Computed values

## K2Co(HPO3)2·2H2O (C2/m, no. 12)
r2SCAN+U results
formation energy relative to the convex hull: 45 meV per atom
density: 2.51 g/cm³

## BBa2ClN2 (R-3m, no. 166)
r²SCAN results
formation energy relative to the convex hull: 0.0 meV per atom
cohesive energy of the solid: 5.21 eV/atom
density: 3.96 g/cm³
experimental value: BBa2ClN2 (cubic): density 4.44 g/cm³ (173 K, calculated from X-ray cell)

## O4TiV (P2_1/c, no. 14)
r2SCAN+U results
formation energy relative to the convex hull: 20 meV per atom
density: 4.45 g/cm³

## K3Y3PuSe8 (R-3m)
r2SCAN+rVV10 results
formation energy relative to the convex hull: 40 meV per atom
cohesive energy of the solid: 4.68 eV/atom
density: 4.58 g/cm³
formation energy E_f calculated with spin–orbit coupling (SOC): -1.949 eV/atom

## LiO6PuSr2 (P2_1/c, no. 14)
r2SCAN+U results
formation energy relative to the convex hull: 0.0 meV per atom
density: 6.41 g/cm³

## NiNCl2 (C2/m)
r2SCAN+U+rVV10 results
formation energy relative to the convex hull: 8 meV per atom
density: 2.62 g/cm³

## Br6Cs2RhTl (Fm-3m, no. 225)
r2SCAN+rVV10 results
formation energy relative to the convex hull: 13 meV per atom
cohesive energy of the solid: 3.12 eV/atom
density: 5.17 g/cm³
formation energy E_f calculated with spin–orbit coupling (SOC): -1.243 eV/atom

## F8Na2PbRb (P2/m, no. 10)
r²SCAN results
formation energy relative to the convex hull: 24 meV per atom
cohesive energy of the solid: 3.49 eV/atom
density: 4.04 g/cm³
formation energy E_f calculated with spin–orbit coupling (SOC): -2.402 eV/atom

## Pb5Cu2(CO3)(SO4)3(OH)6 (Pmn2_1, no. 31)
r2SCAN+rVV10 results
formation energy relative to the convex hull: 6 meV per atom
cohesive energy of the solid: 4.40 eV/atom
density: 5.81 g/cm³
formation energy E_f calculated with spin–orbit coupling (SOC): -1.342 eV/atom
experimental value: density 5.76 g/cm³ (caledonite, experimental)

## CsCeI4 (C2/c)
r2SCAN+U results
formation energy relative to the convex hull: 58 meV per atom
density: 4.42 g/cm³

## BaMn2O8P2 (C2, no. 5)
r2SCAN+U results
formation energy relative to the convex hull: 8 meV per atom
density: 3.66 g/cm³

## K4Np3O12Sr (Im-3m, no. 229)
r2SCAN+U results
formation energy relative to the convex hull: 0.0 meV per atom
density: 5.91 g/cm³

## C4H16Cl6N2Ti (Pnnm)
r2SCAN+rVV10 results
formation energy relative to the convex hull: 60 meV per atom
cohesive energy of the solid: 3.78 eV/atom
density: 1.67 g/cm³

## Na5O6U (C2/m, no. 12)
r²SCAN results
formation energy relative to the convex hull: 43 meV per atom
cohesive energy of the solid: 4.59 eV/atom
density: 4.78 g/cm³
formation energy E_f calculated with spin–orbit coupling (SOC): -2.307 eV/atom

## GeI2N2 (C2/m, no. 12)
r2SCAN+rVV10 results
formation energy relative to the convex hull: 26 meV per atom
cohesive energy of the solid: 3.50 eV/atom
density: 3.80 g/cm³
formation energy E_f calculated with spin–orbit coupling (SOC): -0.180 eV/atom

## Br9Cd2Cs3Hg (P-3m1, no. 164)
r2SCAN+rVV10 results
formation energy relative to the convex hull: 21 meV per atom
cohesive energy of the solid: 2.64 eV/atom
density: 5.10 g/cm³
formation energy E_f calculated with spin–orbit coupling (SOC): -1.369 eV/atom